Computed values

Q: What does r2SCAN meta-GGA give for a film of Be on diamond(001)?
A: The interface energy is 4.09 J/m².

Task: estimate the r2SCAN meta-GGA result for a film of Hf$_2$Pd on GaAs(001).
Answer: interface energy 0.24 J/m²

Task: estimate the r2SCAN meta-GGA result for Ti on Ge(110).
Answer: interface energy -1.49 J/m²

Q: What does r2SCAN meta-GGA give for a film of V$_3$Pt on c-BN(110)?
A: The interface energy is 3.55 J/m².

Task: estimate the r2SCAN meta-GGA result for a film of YGe on Ge(111).
Answer: interface energy 0.66 J/m²

Task: estimate the r2SCAN meta-GGA result for a film of Nb$_3$Rh on InP(001).
Answer: interface energy -0.16 J/m²

Task: estimate the r2SCAN meta-GGA result for a film of Ni$_5$Ga$_3$ on InGaAs$_2$(001).
Answer: interface energy 1.00 J/m²

Task: estimate the r2SCAN meta-GGA result for TiNi on Ge(001).
Answer: interface energy 0.37 J/m²